According to r2SCAN+rVV10, Bi2PrRb3S6 (C2/m) has an electrons per atom (filled shells, S 3p) of 4.9 and a band centre from the valence band top (filled shells, S 3p) of -1.53 eV. According to DFT-r2SCAN, IrSc6Te2 (P-62m) has an electrons per atom (filled shells, Te 5p) of 4.6 and a band centre from the Fermi level (filled shells, Te 5p) of -4.66 eV. According to DFT-r2SCAN, SnB12H12 (C2/c) has an electrons per atom (filled shells, Sn 5s) of 1.9, a band centre from the valence band top (filled shells, Sn 5s) of -3.58 eV, an electrons per atom (filled shells, Sn 5p) of 0.9, a band centre from the valence band top (filled shells, Sn 5p) of -3.73 eV, an electrons per atom (filled shells, B 2p) of 2.4 and a band centre from the valence band top (filled shells, B 2p) of -2.98 eV. According to r2SCAN+rVV10, RhCoSe4 (P2/m) has an electrons per atom (filled shells, Co 3d) of 7.7, a band centre from the Fermi level (filled shells, Co 3d) of -1.65 eV, an electrons per atom (filled shells, Rh 4d) of 7.9, a band centre from the Fermi level (filled shells, Rh 4d) of -2.62 eV, an electrons per atom (filled shells, Se 4p) of 4.2 and a band centre from the Fermi level (filled shells, Se 4p) of -3.39 eV. At the DFT-r2SCAN level, BaIrAgGe (P4/nmm) shows an electrons per atom (filled shells, Ba 5p) of 6.0, a band centre from the Fermi level (filled shells, Ba 5p) of -14.19 eV, an electrons per atom (filled shells, Ir 5d) of 8.1, a band centre from the Fermi level (filled shells, Ir 5d) of -3.07 eV, an electrons per atom (filled shells, Ag 4d) of 9.9 and a band centre from the Fermi level (filled shells, Ag 4d) of -4.76 eV. At the r2SCAN+U level, PuKCsF6 (P-31c) shows an electrons per atom (filled shells, Cs 5p) of 6.0, a band centre from the valence band top (filled shells, Cs 5p) of -6.03 eV, an electrons per atom (filled shells, K 3p) of 6.0, a band centre from the valence band top (filled shells, K 3p) of -11.18 eV, an electrons per atom (filled shells, Pu 6d) of 1.1 and a band centre from the valence band top (filled shells, Pu 6d) of -3.59 eV. According to r2SCAN+rVV10, Zn3Cs2Te4 (Ibam) has an electrons per atom (filled shells, Te 5p) of 5.1 and a band centre from the valence band top (filled shells, Te 5p) of -1.71 eV. According to r2SCAN+U, Rh2CoLi2O6 (C2/m) has an electrons per atom (filled shells, Co 3d) of 7.2, a band centre from the valence band top (filled shells, Co 3d) of -2.76 eV, an electrons per atom (filled shells, Rh 4d) of 7.1, a band centre from the valence band top (filled shells, Rh 4d) of -2.98 eV, an electrons per atom (filled shells, O 2p) of 4.9 and a band centre from the valence band top (filled shells, O 2p) of -4.18 eV. At the DFT-r2SCAN level, Cu3Rh (C2/m) shows an electrons per atom (filled shells, Rh 4d) of 8.5, a band centre from the Fermi level (filled shells, Rh 4d) of -2.56 eV, an electrons per atom (filled shells, Cu 3d) of 9.8 and a band centre from the Fermi level (filled shells, Cu 3d) of -2.86 eV. According to DFT-r2SCAN, Zn4Pd5Ca2 (Fmmm) has an electrons per atom (filled shells, Pd 4d) of 9.6, a band centre from the Fermi level (filled shells, Pd 4d) of -2.95 eV, an electrons per atom (filled shells, Zn 3d) of 10 and a band centre from the Fermi level (filled shells, Zn 3d) of -7.29 eV. At the DFT-r2SCAN level, AuTh3C (Cmcm) shows an electrons per atom (filled shells, C 2p) of 3.0 and a band centre from the Fermi level (filled shells, C 2p) of -2.40 eV. According to DFT-r2SCAN, AgSnO5As (C2/c) has an electrons per atom (filled shells, As 4s) of 0.5, a band centre from the valence band top (filled shells, As 4s) of -10.18 eV, an electrons per atom (filled shells, As 4p) of 1.2, a band centre from the valence band top (filled shells, As 4p) of -6.25 eV, an electrons per atom (filled shells, O 2p) of 5.0 and a band centre from the valence band top (filled shells, O 2p) of -3.85 eV.